crystal, symmetry, functional, result
CoO₆Sr₂Y, "I4/mmm, No. 139", r2SCAN+U, Neel temperature 34 K; mean field temperature 44 K; Curie Weiss temperature -45 K; magnon bandwidth 12 meV; fastest magnon speed 7.2 km/s; slowest magnon speed 4.9 km/s
Mn₃S₈Sc₃, "C2/m, No. 12", r2SCAN, Neel temperature 122 K; mean field temperature 201 K; Curie Weiss temperature -16 K; magnon bandwidth 54 meV; fastest magnon speed 5.7 km/s; slowest magnon speed 3.7 km/s
V6FeGe, Pm-3, r2SCAN, Neel temperature 27 K; mean field temperature 36 K
Co₂ZnZr, "Fm3̄m, No. 225", r2SCAN, Neel temperature 497 K; mean field temperature 634 K; Curie Weiss temperature -590 K; magnon bandwidth 601 meV; fastest magnon speed 190 km/s
Mn₂O₆SbV, "P2₁/c, No. 14", r2SCAN+U, Neel temperature 37 K; mean field temperature 61 K; Curie Weiss temperature -99 K; magnon bandwidth 17 meV; fastest magnon speed 2.4 km/s; slowest magnon speed 1.1 km/s
Ti2Nb, I4/mmm, r2SCAN, Neel temperature 448 K; mean field temperature 648 K; magnon bandwidth 325 meV
ZrVO4, Cmmm, r2SCAN+U, Neel temperature 15 K; mean field temperature 74 K; Curie Weiss temperature 68 K; magnon bandwidth 84 meV; fastest magnon speed 2.9 km/s
GaIrMnTi, "I4̄m2, No. 119", r2SCAN, Neel temperature 483 K; mean field temperature 632 K; Curie Weiss temperature -842 K; magnon bandwidth 102 meV; fastest magnon speed 44 km/s
BaAuF4, I4/mcm, r2SCAN, Neel temperature 6.7 K; mean field temperature 8.9 K; Curie Weiss temperature -11 K; magnon bandwidth 5.5 meV; fastest magnon speed 4.4 km/s; slowest magnon speed 2.1 km/s
F₄NiSn, "P1̄, No. 2", r2SCAN+U, Neel temperature 27 K; mean field temperature 46 K; Curie Weiss temperature -47 K; magnon bandwidth 12 meV; fastest magnon speed 4.8 km/s; slowest magnon speed 2.2 km/s
F₆GaLiMn, "P3̄1c, No. 163", r2SCAN+U, Neel temperature 1.8 K; mean field temperature 2.4 K; Curie Weiss temperature -3.0 K; magnon bandwidth 0.28 meV; fastest magnon speed 0.19 km/s; slowest magnon speed 0.12 km/s
Mn3(AsO4)(OH)4, Pnma, r2SCAN+U, Neel temperature 33 K; mean field temperature 55 K; Curie Weiss temperature -15 K; magnon bandwidth 9.1 meV; fastest magnon speed 1.9 km/s; slowest magnon speed 0.94 km/s